Calculated properties

Formula, Space group, Functional, Remark, Result
Ca1 Hf1 O6 Sr1 Ti1, Pmm2, SevenNet-l3i5 (machine-learned potential), -, unit cell volume 133.2 Å³; number of atoms in the cell 10; volume per atom 13.32 Å³
TiP-type hafnium monophosphide, -, r²SCAN, -, unit cell volume 143.7 Å³; number of formula units Z 4
Bi4 Ca4 Cl3 I1 O8, Cm, MACE-MPA-0 (machine-learned potential), -, volume of the conventional unit cell 840.9 Å³; number of formula units Z 2; volume per atom 21.02 Å³
CsCl-type BeNi, -, PBEsol, -, volume of the conventional unit cell (2 atoms) 17.25 Å³
C2 Lu2 N4 O1, C2/c, PBEsol, -, unit cell volume 396.0 Å³; number of atoms in the cell 36; volume per atom 11.00 Å³
gamma-ZrH, P42/mmc, LDA, -, unit cell volume (Z = 2) 49.55 Å³; volume per atom 12.39 Å³
Ga1 In1 Y1 Zr1, F-43m, MACE-MPA-0 (machine-learned potential), -, volume of the unit cell (16 atoms) 368.7 Å³
Al1 Cu2 Ta1, P4mm, PET-OMat-S (machine-learned potential), -, cell volume (Z = 1) 56.72 Å³
copper(II) niobate, I222, r2SCAN+U, -, unit cell volume (Z = 4) 428.0 Å³
Au2 C2 N2 O1 S1, Pm, optPBE-vdW, -, volume of the unit cell 153.7 Å³; number of formula units Z 1
In1 La2 Te1, Cmcm, SCAN+rVV10, -, unit cell volume 531.6 Å³; number of atoms in the cell 16
Cs1 Sb1 Se2 Te2, P-1, r2SCAN+rVV10, -, unit cell volume 442.1 Å³; number of formula units Z 2
molybdenum diphosphide, Cmc2_1, r²SCAN, -, unit-cell volume 177.1 Å³; number of formula units Z 4
Hf1 O4 Sn1, P2/m, r²SCAN, -, unit cell volume (Z = 5) 369.9 Å³
Pt7 V1, I4/mmm, r²SCAN, -, volume of the conventional unit cell 240.3 Å³; number of formula units Z 2
C1 Ga1 O1 Y1, R-3m, SevenNet-0 (machine-learned potential), -, unit cell volume (hexagonal axes) 333.4 Å³; number of atoms in the cell 24; volume per atom 13.89 Å³
As1 Mn2 P1, P-6m2, r²SCAN, -, unit-cell volume 62.44 Å³; number of formula units Z 1
Ag1 Ca3 Sn2, P4/mmm, SevenNet-l3i5 (machine-learned potential), -, unit cell volume (Z = 1) 166.2 Å³
Hf2 In2 O7, C2/m, SevenNet-l3i5 (machine-learned potential), -, conventional cell volume 343.0 Å³; number of atoms in the cell 22; volume per atom 15.59 Å³
Ag1 Br2 Li3, I4/mmm, r²SCAN, -, volume of the conventional unit cell 246.0 Å³; number of formula units Z 2
tetrairon mononitride, Pm-3m, PBE, doubtful, unit cell volume (Z = 1) 54.77 Å³
In, Im-3m, r²SCAN, -, unit-cell volume 52.95 Å³; number of atoms in the cell 2
Co1 Nb3 Ni2 Si3, P3m1, PBEsol, -, unit cell volume (Z = 1) 132.8 Å³; volume per atom 14.75 Å³
Ba1 Zn11, I4_1/amd, r²SCAN, -, cell volume V (48 atoms) 791.0 Å³